r2SCAN predicts that NbNiGe [Pnma] has a principal component of the electric field gradient at the niobium site of 3.70 ×10²¹ V/m², an asymmetry parameter of the electric field gradient at Nb of 0.45, an abs(C_Q) for Nb of 28.6 MHz, a max. NQR freq. (Nb) of 4.69 MHz, a principal component of the electric field gradient at the nickel site of 2.07 ×10²¹ V/m² and an asymmetry parameter of the electric field gradient at Ni of 0.23.
r2SCAN gives VWCr [I4mm, No. 107] a principal component of the electric field gradient at the chromium site of -0.33 ×10²¹ V/m², an asymmetry parameter of the electric field gradient at Cr of 0.00, an abs(C_Q) for Cr of 1.19 MHz and a max. NQR freq. (Cr) of 0.596 MHz.
r²SCAN+rVV10 gives C15H13ClN2OS [P-1, No. 2] a principal component of the electric field gradient at the oxygen site of 16.2 ×10²¹ V/m², an asymmetry parameter of the electric field gradient at O of 0.41, an abs(C_Q) for O of 10.0 MHz, a max. NQR freq. (O) of 2.91 MHz, a principal component of the electric field gradient at the sulfur site of 20.0 ×10²¹ V/m² and an asymmetry parameter of the electric field gradient at S of 0.67.
r2SCAN predicts that Ba8PdAg2 [C2/m, No. 12] has a principal component of the electric field gradient at the palladium site of -3.63 ×10²¹ V/m², an asymmetry parameter of the electric field gradient at Pd of 0.94, an abs(C_Q) for Pd of 57.9 MHz, a max. NQR freq. (Pd) of 15.5 MHz, a principal component of the electric field gradient at the silver site of -3.15 ×10²¹ V/m² and an asymmetry parameter of the electric field gradient at Ag of 0.04.
r2SCAN gives monoclinic cesium hydrogen sulfate a principal component of the electric field gradient at the cesium site of 2.64 ×10²¹ V/m², an asymmetry parameter of the electric field gradient at Cs of 0.85, an abs(C_Q) for Cs of 0.219 MHz, a max. NQR freq. (Cs) of 0.043 MHz, a principal component of the electric field gradient at the hydrogen site of 2.32 ×10²¹ V/m² and an asymmetry parameter of the electric field gradient at H of 0.17.
r2SCAN predicts that LaIrPO [P4/nmm] has a principal component of the electric field gradient at the oxygen site of 1.31 ×10²¹ V/m², an asymmetry parameter of the electric field gradient at O of 0.00, an abs(C_Q) for O of 0.810 MHz and a max. NQR freq. (O) of 0.243 MHz.
r2SCAN predicts that Y3RhPt2Ga2Sn [Amm2] has a principal component of the electric field gradient at the tin site of -6.93 ×10²¹ V/m² and an asymmetry parameter of the electric field gradient at Sn of 0.12.
r2SCAN gives Sc5CuIn4 [P4/mmm] a principal component of the electric field gradient at the copper site of 2.83 ×10²¹ V/m², an asymmetry parameter of the electric field gradient at Cu of 0.00, an abs(C_Q) for Cu of 15.0 MHz and a max. NQR freq. (Cu) of 7.52 MHz.